First-principles data

## Ba3Y(BO3)3 (R-3), electrons
r²SCAN with spin–orbit coupling results
S (900 K, doping 1e+18 cm⁻³): -752 μV/K
S (900 K, doping 1e+19 cm⁻³): -554 μV/K
S (900 K, doping 1e+20 cm⁻³): -356 μV/K
S (900 K, doping 1e+21 cm⁻³): -163 μV/K

## Sr$_2$PbO$_4$ (Pbam), free carriers (electrons)
r²SCAN with spin–orbit coupling results
S (900 K, doping 1e+18 cm⁻³): -525 μV/K
S (900 K, doping 1e+19 cm⁻³): -328 μV/K
S (900 K, doping 1e+20 cm⁻³): -150 μV/K

## BaTaO$_2$N (P4/mmm), valence-band holes
HSE06 with spin–orbit coupling results
S (900 K, doping 1e+18 cm⁻³): 755 μV/K
S (900 K, doping 1e+19 cm⁻³): 558 μV/K
S (900 K, doping 1e+20 cm⁻³): 368 μV/K
S (900 K, doping 1e+21 cm⁻³): 208 μV/K

## cubic SrF$_2$ (Fm-3m), valence-band holes
HSE06 with spin–orbit coupling results
S (900 K, doping 1e+18 cm⁻³): 976 μV/K
S (900 K, doping 1e+19 cm⁻³): 778 μV/K
S (900 K, doping 1e+20 cm⁻³): 579 μV/K
S (900 K, doping 1e+21 cm⁻³): 381 μV/K

## Zn$_3$Al$_2$Te$_6$ (R3), free carriers (electrons)
r²SCAN with spin–orbit coupling results
S (900 K, doping 1e+18 cm⁻³): -754 μV/K
S (900 K, doping 1e+19 cm⁻³): -556 μV/K
S (900 K, doping 1e+20 cm⁻³): -358 μV/K
S (900 K, doping 1e+21 cm⁻³): -164 μV/K

## HfCoAs (Pnma), free carriers (electrons)
HSE06 with spin–orbit coupling results
S (900 K, doping 1e+18 cm⁻³): -49 μV/K
S (900 K, doping 1e+19 cm⁻³): -50 μV/K
S (900 K, doping 1e+20 cm⁻³): -57 μV/K
S (900 K, doping 1e+21 cm⁻³): -64 μV/K

## rhombohedral BiI$_3$ (R-3), free carriers (electrons)
HSE06 with spin–orbit coupling results
S (900 K, doping 1e+18 cm⁻³): -648 μV/K
S (900 K, doping 1e+19 cm⁻³): -450 μV/K
S (900 K, doping 1e+20 cm⁻³): -254 μV/K
S (900 K, doping 1e+21 cm⁻³): -73 μV/K

## 21R-SiC, free carriers (electrons)
HSE06 with spin–orbit coupling results
S (900 K, doping 1e+19 cm⁻³): -439 μV/K
S (900 K, doping 1e+20 cm⁻³): -243 μV/K
S (900 K, doping 1e+21 cm⁻³): -87 μV/K

## CsMgH$_3$ (R-3m), valence-band holes
HSE06 with spin–orbit coupling results
S (900 K, doping 1e+18 cm⁻³): 763 μV/K
S (900 K, doping 1e+19 cm⁻³): 564 μV/K
S (900 K, doping 1e+20 cm⁻³): 366 μV/K
S (900 K, doping 1e+21 cm⁻³): 172 μV/K

## ZrP$_2$ (Pnma), free carriers (electrons)
HSE06 with spin–orbit coupling results
S (900 K, doping 1e+18 cm⁻³): -7 μV/K
S (900 K, doping 1e+19 cm⁻³): -7 μV/K
S (900 K, doping 1e+20 cm⁻³): -8 μV/K
S (900 K, doping 1e+21 cm⁻³): -20 μV/K

## ThO2 (Fm-3m), electrons
HSE06 with spin–orbit coupling results
S (900 K, doping 1e+18 cm⁻³): -884 μV/K
S (900 K, doping 1e+19 cm⁻³): -686 μV/K
S (900 K, doping 1e+20 cm⁻³): -487 μV/K
S (900 K, doping 1e+21 cm⁻³): -290 μV/K

## W$_3$MoSe$_6$S$_2$ (P3m1), free carriers (electrons)
HSE06 with spin–orbit coupling results
S (900 K, doping 1e+18 cm⁻³): -381 μV/K
S (900 K, doping 1e+19 cm⁻³): -329 μV/K
S (900 K, doping 1e+20 cm⁻³): -140 μV/K

## SrHfTeO$_6$ (P-31c), valence-band holes
r²SCAN with spin–orbit coupling results
S (900 K, doping 1e+18 cm⁻³): 835 μV/K
S (900 K, doping 1e+19 cm⁻³): 637 μV/K
S (900 K, doping 1e+20 cm⁻³): 439 μV/K
S (900 K, doping 1e+21 cm⁻³): 242 μV/K

## Er2O2(CN2) (P-3m1), holes
hybrid DFT (HSE06) results
S (900 K, doping 1e+18 cm⁻³): 821 μV/K
S (900 K, doping 1e+19 cm⁻³): 623 μV/K
S (900 K, doping 1e+20 cm⁻³): 424 μV/K
S (900 K, doping 1e+21 cm⁻³): 228 μV/K

## C$_{12}$H$_{14}$O$_{16}$Zn$_3$ (P-1), free carriers (electrons)
HSE06 with spin–orbit coupling results
remark: The electrons are so heavy that they may hop rather than move in bands, which the calculation assumes
S (900 K, doping 1e+18 cm⁻³): -797 μV/K
S (900 K, doping 1e+19 cm⁻³): -599 μV/K
S (900 K, doping 1e+20 cm⁻³): -400 μV/K
S (900 K, doping 1e+21 cm⁻³): -200 μV/K

## TiCoP (Pnma), free carriers (electrons)
r²SCAN with spin–orbit coupling results
remark: The undoped crystal's own electrons and holes change the coefficient by 10 μV/K or more up to 10²⁰ per cm³ at 300 K, up to 10²¹ at 600 K and up to 10²¹ at 900 K, and the second set's often at heavier doping and lower temperature too. Those values, of which some even have their sign reversed, hang on the overlap, and on giving electrons and holes the same relaxation time. r2SCAN can close a real gap. HSE06 gives these bands no gap
S (900 K, doping 1e+18 cm⁻³): -9 μV/K
S (900 K, doping 1e+19 cm⁻³): -9 μV/K
S (900 K, doping 1e+20 cm⁻³): -12 μV/K
S (900 K, doping 1e+21 cm⁻³): -35 μV/K

## AgScCr2O8 (I-4m2), holes
HSE06 with spin–orbit coupling results
S (900 K, doping 1e+18 cm⁻³): 750 μV/K
S (900 K, doping 1e+19 cm⁻³): 552 μV/K
S (900 K, doping 1e+20 cm⁻³): 354 μV/K
S (900 K, doping 1e+21 cm⁻³): 160 μV/K

## BaSr$_5$Te$_6$ (C2/m), valence-band holes
r²SCAN with spin–orbit coupling results
S (900 K, doping 1e+18 cm⁻³): 620 μV/K
S (900 K, doping 1e+19 cm⁻³): 423 μV/K
S (900 K, doping 1e+20 cm⁻³): 232 μV/K
S (900 K, doping 1e+21 cm⁻³): 83 μV/K

## SrB$_2$S$_4$ (R-3), free carriers (electrons)
r²SCAN with spin–orbit coupling results
S (900 K, doping 1e+18 cm⁻³): -774 μV/K
S (900 K, doping 1e+19 cm⁻³): -575 μV/K
S (900 K, doping 1e+20 cm⁻³): -377 μV/K
S (900 K, doping 1e+21 cm⁻³): -177 μV/K

## cubic TiS$_2$ (Fd-3m), free carriers (electrons)
HSE06 with spin–orbit coupling results
S (900 K, doping 1e+19 cm⁻³): -89 μV/K
S (900 K, doping 1e+20 cm⁻³): -170 μV/K
S (900 K, doping 1e+21 cm⁻³): -79 μV/K

## CaMgGe2O6 (C2/c), holes
r²SCAN with spin–orbit coupling results
S (900 K, doping 1e+18 cm⁻³): 807 μV/K
S (900 K, doping 1e+19 cm⁻³): 609 μV/K
S (900 K, doping 1e+20 cm⁻³): 411 μV/K
S (900 K, doping 1e+21 cm⁻³): 215 μV/K

## Sr2Ca3P4 (P21/c), electrons
r²SCAN with spin–orbit coupling results
remark: The undoped crystal's own electrons and holes change the coefficient by 10 μV/K or more up to 10¹⁸ per cm³ at 900 K, and the second set's often at heavier doping and lower temperature too. Those values hang on the gap, and on giving electrons and holes the same relaxation time. r2SCAN usually makes a gap too narrow. HSE06 gives these bands a gap of 1.53 eV
S (900 K, doping 1e+18 cm⁻³): -511 μV/K
S (900 K, doping 1e+19 cm⁻³): -575 μV/K
S (900 K, doping 1e+20 cm⁻³): -382 μV/K
S (900 K, doping 1e+21 cm⁻³): -179 μV/K

## CdI2-type SiS2 (P-3m1), electrons
r²SCAN with spin–orbit coupling results
S (900 K, doping 1e+18 cm⁻³): -706 μV/K
S (900 K, doping 1e+19 cm⁻³): -508 μV/K
S (900 K, doping 1e+20 cm⁻³): -310 μV/K
S (900 K, doping 1e+21 cm⁻³): -121 μV/K

## elpasolite Cs2NaYF6 (Fm-3m), electrons
r²SCAN with spin–orbit coupling results
S (900 K, doping 1e+18 cm⁻³): -537 μV/K
S (900 K, doping 1e+19 cm⁻³): -341 μV/K
S (900 K, doping 1e+20 cm⁻³): -158 μV/K